Calculated properties

[r2SCAN] Mo2CoAl3 (space group R-3m, #166): unit cell volume (hexagonal axes) = 245.7 Å³, number of formula units Z = 3
[PBEsol] bismuth antimonate (space group P2_1/c, #14): cell volume V = 352.0 Å³, number of atoms in the cell = 24
[r2SCAN] RhCu7 (space group Fm-3m, #225): volume of the conventional unit cell = 378.2 Å³, number of formula units Z = 4
[vdW-DF-cx] Ba2CuWO6 (space group I4/m, #87) (remark: doubtful: it relaxed to a cell whose proportions differ from the given one's by over 8%): cell volume V (Z = 2) = 265.9 Å³
[r2SCAN] Ca2Ni3CuSi2 (space group P3m1, #156): unit cell volume (8 atoms) = 135.8 Å³
[r2SCAN] Ni9Sn2Sb (space group I4/mmm, #139): volume of the conventional unit cell = 302.2 Å³, number of atoms in the cell = 24
[r²SCAN+D3] Laves phase CsBi2 (space group Fd-3m, #227): volume of the conventional unit cell = 912.0 Å³, number of formula units Z = 8
[r2SCAN] Ba2Sr13 (space group P-1): cell volume (15 atoms) = 850.8 Å³